{"compound": "InAgTe₂", "space_group": "R-3m", "method": "r2SCAN meta-GGA", "unit cell volume (hexagonal axes) [Å³]": 326.2, "number of atoms in the cell": 12}
{"compound": "FeAsS", "space_group": "P2₁/c", "method": "DFT-LDA", "cell volume (12 atoms) [Å³]": 163.0}
{"compound": "BiScSb₂S₃Te₃", "space_group": "Pm", "method": "r2SCAN+D3(BJ)", "unit cell volume (Z = 1) [Å³]": 287.3}
{"compound": "B1 KH", "method": "DFT-LDA", "cell volume V (Z = 4) [Å³]": 163.1}
{"compound": "ZrSi2GeO8", "space_group": "P2/m", "method": "DFT (PBE)", "conventional cell volume (12 atoms) [Å³]": 116.6}
{"compound": "InTlLi₂", "space_group": "F-43m", "method": "AM05", "cell volume [Å³]": 325.4, "number of atoms in the cell": 16}
{"compound": "GaAl2N3", "space_group": "P63mc", "method": "DFT (PBEsol)", "unit cell volume (12 atoms) [Å³]": 129.2, "volume per atom [Å³]": 10.77}
{"compound": "MnSbS₂Cl", "space_group": "Pnma", "method": "r2SCAN meta-GGA", "remark": "not the ground state", "cell volume (20 atoms) [Å³]": 449.9}
{"compound": "Ga₂Pt₂Ba", "space_group": "P4/nmm", "method": "r2SCAN meta-GGA", "unit-cell volume (10 atoms) [Å³]": 210.2}
{"compound": "InTa₃C", "space_group": "Cmcm", "method": "PET-OMAD-S (machine-learned potential)", "volume of the conventional unit cell [Å³]": 314.7, "number of formula units Z": 4}
{"compound": "MnGa4", "space_group": "Pnnm", "method": "r2SCAN meta-GGA", "remark": "not the ground state; doubtful: it relaxed to a cell whose proportions differ from the given one's by over 8%", "cell volume V [Å³]": 185.7, "number of formula units Z": 2}
{"compound": "AlIn₅N₄P₂", "space_group": "Cm", "method": "DFT-LDA", "unit cell volume [Å³]": 407.8, "number of atoms in the cell": 24, "volume per atom [Å³]": 16.99}
{"compound": "ScPd4Cu", "space_group": "C2/m", "method": "r2SCAN meta-GGA", "unit cell volume [Å³]": 180.6, "number of formula units Z": 2, "volume per atom [Å³]": 15.05}
{"compound": "NaTlO2", "space_group": "R-3m", "method": "r2SCAN+rVV10", "volume of the conventional unit cell (hexagonal axes) [Å³]": 158.8, "number of atoms in the cell": 12, "volume per atom [Å³]": 13.23}
{"compound": "Sc4FeTe", "space_group": "C2/c", "method": "r2SCAN meta-GGA", "unit cell volume [Å³]": 532.2, "number of formula units Z": 4}
{"compound": "RbCsH₂Cl₄", "space_group": "I422", "method": "MACE-MPA-0 (machine-learned potential)", "conventional cell volume [Å³]": 467.6, "number of formula units Z": 2, "volume per atom [Å³]": 29.23}
{"compound": "Sn₂Ca₂SeS₃", "space_group": "I4/mmm", "method": "PET-MAD-S 1.6+D3(BJ) (machine-learned potential)", "volume of the conventional unit cell [Å³]": 389.7, "number of formula units Z": 2, "volume per atom [Å³]": 24.36}
{"compound": "AgLa2Y", "space_group": "P4/mmm", "method": "HSE06 hybrid DFT", "unit cell volume [Å³]": 126.9, "number of formula units Z": 1, "volume per atom [Å³]": 31.73}
{"compound": "NaCl-type ScS", "method": "DFT (PBEsol)", "volume of the conventional unit cell [Å³]": 136.3, "number of formula units Z": 4}
{"compound": "V4Ni4Si7", "space_group": "I4/mmm", "method": "DFT (PBE)", "volume of the conventional unit cell (Z = 4) [Å³]": 736.8}
{"compound": "AlCsC₂S₃O₃", "space_group": "P1", "method": "DFT (PBEsol)", "volume of the conventional unit cell (10 atoms) [Å³]": 180.9}
{"compound": "VB₂", "space_group": "C2/m", "method": "r2SCAN meta-GGA", "conventional cell volume (72 atoms) [Å³]": 568.1, "volume per atom [Å³]": 7.890}
{"compound": "In₃ScSr₂O₈", "space_group": "R-3m", "method": "MACE-MPA-0 (machine-learned potential)", "unit-cell volume (hexagonal axes, Z = 3) [Å³]": 649.6}
{"compound": "WAlGe", "space_group": "P3212", "method": "DFT (PBEsol)", "volume of the unit cell [Å³]": 133.2, "number of formula units Z": 3}